Calculated properties

Calculations on Sn5Rh6Ca3 (Pmmn) with DFT-r2SCAN yield an electrons per atom (filled shells, Rh 4d) of 8.6, a band centre from the Fermi level (filled shells, Rh 4d) of -2.31 eV, an electrons per atom (filled shells, Sn 5s) of 1.5, a band centre from the Fermi level (filled shells, Sn 5s) of -7.79 eV, an electrons per atom (filled shells, Sn 5p) of 2.8 and a band centre from the Fermi level (filled shells, Sn 5p) of -3.03 eV.
Calculations on GaPt6Mn (P4/mmm) with DFT-r2SCAN yield an electrons per atom (filled shells, Ga 4p) of 2.2 and a band centre from the Fermi level (filled shells, Ga 4p) of -5.01 eV.
Calculations on C7H4N2O2 (P212121) with r2SCAN+rVV10 yield an electrons per atom (filled shells, C 2p) of 2.7, a band centre from the valence band top (filled shells, C 2p) of -3.80 eV, an electrons per atom (filled shells, H 1s) of 0.7, a band centre from the valence band top (filled shells, H 1s) of -5.13 eV, an electrons per atom (filled shells, O 2p) of 4.4 and a band centre from the valence band top (filled shells, O 2p) of -2.68 eV.
With r2SCAN+rVV10, we obtain for MoTe2 (P63mc) an electrons per atom (filled shells, Mo 4d) of 5.4, a band centre from the valence band top (filled shells, Mo 4d) of -2.29 eV, an electrons per atom (filled shells, Te 5s) of 1.8, a band centre from the valence band top (filled shells, Te 5s) of -11.32 eV, an electrons per atom (filled shells, Te 5p) of 4.1 and a band centre from the valence band top (filled shells, Te 5p) of -3.06 eV.
With r2SCAN+U, we obtain for ZnCrSnF6 (Cc) an electrons per atom (filled shells, Zn 3d) of 9.9, a band centre from the valence band top (filled shells, Zn 3d) of -6.02 eV, an electrons per atom (filled shells, Cr 3d) of 4.3, a band centre from the valence band top (filled shells, Cr 3d) of -1.20 eV, an electrons per atom (filled shells, Sn 5s) of 1.8 and a band centre from the valence band top (filled shells, Sn 5s) of -4.39 eV.
Calculations on Cs2H2TeSe (Pm) with r2SCAN+rVV10 yield an electrons per atom (filled shells, Te 5p) of 4.8, a band centre from the valence band top (filled shells, Te 5p) of -1.08 eV, an electrons per atom (filled shells, Se 4p) of 4.9 and a band centre from the valence band top (filled shells, Se 4p) of -1.16 eV.
Calculations on Pd9Ni2Mn (P4/mmm) with DFT-r2SCAN yield an electrons per atom (filled shells, Mn 3d) of 5.4, a band centre from the Fermi level (filled shells, Mn 3d) of -2.85 eV, an electrons per atom (filled shells, Ni 3d) of 8.7, a band centre from the Fermi level (filled shells, Ni 3d) of -1.92 eV, an electrons per atom (filled shells, Pd 4d) of 9.3 and a band centre from the Fermi level (filled shells, Pd 4d) of -2.84 eV.
With DFT-r2SCAN, we obtain for skutterudite Pt4CeGe12 an electrons per atom (filled shells, Ge 4s) of 1.5, a band centre from the Fermi level (filled shells, Ge 4s) of -8.24 eV, an electrons per atom (filled shells, Ge 4p) of 2.6 and a band centre from the Fermi level (filled shells, Ge 4p) of -3.24 eV.
Calculations on Pt2HfScLa2 (Ibam) with DFT-r2SCAN yield an electrons per atom (filled shells, Hf 5d) of 2.9, a band centre from the Fermi level (filled shells, Hf 5d) of -2.47 eV, an electrons per atom (filled shells, Pt 5d) of 8.8 and a band centre from the Fermi level (filled shells, Pt 5d) of -3.85 eV.
With DFT-r2SCAN, we obtain for SnAg6F12 (R-3) an electrons per atom (filled shells, Ag 4d) of 9.7, a band centre from the Fermi level (filled shells, Ag 4d) of -1.70 eV, an electrons per atom (filled shells, Sn 5s) of 0.5, a band centre from the Fermi level (filled shells, Sn 5s) of -8.33 eV, an electrons per atom (filled shells, Sn 5p) of 0.7 and a band centre from the Fermi level (filled shells, Sn 5p) of -5.97 eV.
Calculations on AlCuY4 (C2/c) with DFT-r2SCAN yield an electrons per atom (filled shells, Y 4d) of 2.0, a band centre from the Fermi level (filled shells, Y 4d) of -1.25 eV, an electrons per atom (filled shells, Cu 3d) of 9.7, a band centre from the Fermi level (filled shells, Cu 3d) of -3.36 eV, an electrons per atom (filled shells, Al 3p) of 2.6 and a band centre from the Fermi level (filled shells, Al 3p) of -1.46 eV.
Calculations on ZnAg2Y8 (C2/m) with DFT-r2SCAN yield an electrons per atom (filled shells, Y 4d) of 2.1, a band centre from the Fermi level (filled shells, Y 4d) of -1.10 eV, an electrons per atom (filled shells, Ag 4d) of 9.7, a band centre from the Fermi level (filled shells, Ag 4d) of -5.23 eV, an electrons per atom (filled shells, Zn 3d) of 9.9 and a band centre from the Fermi level (filled shells, Zn 3d) of -7.04 eV.